Calculated properties

According to r2SCAN meta-GGA, ZnCu$_6$Pd$_5$ [Immm] has a conventional cell volume of 315.1 Å³ and a number of formula units Z of 2. At the r2SCAN meta-GGA level, CsKMgCl4 [Pnma] shows a conventional cell volume (Z = 4) of 1077 Å³. At the r2SCAN+U level, CrFeCuO$_3$ [P$\bar{3}$] shows a conventional cell volume (Z = 10) of 619.8 Å³ and a volume per atom of 10.33 Å³. At the DFT (PBE) level, AlGa$_2$As$_3$ [Cm] shows a conventional cell volume of 572.3 Å³ and a number of formula units Z of 4. According to r2SCAN+D3(BJ), LaRbSe$_2$ [R$\bar{3}$m] has a conventional cell volume (hexagonal axes, 12 atoms) of 403.6 Å³. According to DFT (PBEsol), LuYAl2O6 [Fm-3m] has a conventional cell volume of 391.5 Å³ and a number of atoms in the cell of 40. At the DFT (PBEsol) level, InAl$_2$Co$_5$ [Cmmm] shows a conventional cell volume of 192.1 Å³ and a number of formula units Z of 2. At the mBEEF level, VCa$_2$AsO$_7$ [Cm] (remark: doubtful: the cell isn't fully relaxed) shows a conventional cell volume of 330.8 Å³ and a number of formula units Z of 2. At the r2SCAN meta-GGA level, Rb2K2BeP2 [R3m] shows a conventional cell volume (hexagonal axes, Z = 3) of 720.0 Å³. According to DFT (PBEsol), Ta$_3$Ti$_3$N$_7$ [P1] has a conventional cell volume (13 atoms) of 134.5 Å³ and a volume per atom of 10.35 Å³. At the EAM (force field) level, Al$_5$Co$_2$ [C2/m] (remark: doubtful: it relaxed to a cell whose proportions differ from the given one's by over 8%) shows a conventional cell volume (14 atoms) of 210.1 Å³. At the r2SCAN meta-GGA level, Zn$_3$MgCs$_2$F$_{12}$ [R$\bar{3}$m] shows a conventional cell volume (hexagonal axes) of 818.1 Å³ and a number of formula units Z of 3. At the r2SCAN+rVV10 level, SnAg$_2$LaSe$_4$ [P2/m] shows a conventional cell volume of 194.6 Å³, a number of formula units Z of 1 and a volume per atom of 24.33 Å³. According to r2SCAN meta-GGA, Sn$_3$MgCs$_2$Ge [R3m] has a conventional cell volume (hexagonal axes) of 823.0 Å³, a number of atoms in the cell of 21 and a volume per atom of 39.19 Å³. According to r2SCAN+rVV10, AsSeI [P3m1] has a conventional cell volume (Z = 1) of 85.83 Å³. At the DFT (PBEsol) level, CuLaAl$_2$ [F$\bar{4}$3m] shows a conventional cell volume (16 atoms) of 309.4 Å³. According to PET-OMat-S (machine-learned potential), Ti2MoWGe4Si4 [No. 21] has a conventional cell volume of 352.9 Å³, a number of atoms in the cell of 24 and a volume per atom of 14.71 Å³. At the r2SCAN meta-GGA level, Ti$_4$Hf$_3$N$_7$ [Immm] shows a conventional cell volume of 293.5 Å³ and a number of formula units Z of 2. At the r2SCAN+rVV10 level, RbAuB4N4 [Pmm2] shows a conventional cell volume of 144.2 Å³, a number of atoms in the cell of 10 and a volume per atom of 14.42 Å³. According to DFT (PBE), AcRbS$_2$ [R$\bar{3}$m] has a conventional cell volume (hexagonal axes) of 400.4 Å³ and a number of formula units Z of 3. At the r2SCAN meta-GGA level, LaMg3In4 [P4/mmm] shows a conventional cell volume (Z = 1) of 198.0 Å³. At the DFT (PBEsol) level, Pb$_2$B$_2$O$_5$ [P$\bar{1}$] shows a conventional cell volume of 250.2 Å³ and a number of atoms in the cell of 18. According to BEEF-vdW, La3Sn [I4/mmm] has a conventional cell volume (8 atoms) of 261.0 Å³. According to r2SCAN meta-GGA, LaTiTaNbO8 [No. 3] has a conventional cell volume of 152.5 Å³ and a number of formula units Z of 1. According to AM05, MoW$_5$ [P4/mmm] has a conventional cell volume (Z = 1) of 93.46 Å³. At the r2SCAN+rVV10 level, VHfSe$_4$ [P2/m] shows a conventional cell volume of 141.2 Å³, a number of formula units Z of 1 and a volume per atom of 23.53 Å³. According to r2SCAN+SOC, VRu3 [P63/mmc] has a conventional cell volume (Z = 2) of 107.4 Å³. According to WC, SnBaTe$_2$ [R$\bar{3}$m] has a conventional cell volume (hexagonal axes) of 439.2 Å³ and a number of atoms in the cell of 12. According to SevenNet-l3i5 (machine-learned potential), Sn$_2$GaAu$_2$ [Cmc2$_1$] has a conventional cell volume of 503.9 Å³, a number of atoms in the cell of 20 and a volume per atom of 25.20 Å³. At the r2SCAN meta-GGA level, Al$_2$Ir$_5$NiSc$_6$CsTe$_2$ [P$\bar{4}$m2] shows a conventional cell volume of 357.2 Å³ and a number of atoms in the cell of 17. At the DFT (PBEsol) level, Zn$_5$MgS$_4$Te$_2$ [P3m1] shows a conventional cell volume (Z = 1) of 270.7 Å³ and a volume per atom of 22.56 Å³. According to r2SCAN meta-GGA, GaCoFeTa [F$\bar{4}$3m] has a conventional cell volume of 208.5 Å³ and a number of formula units Z of 4.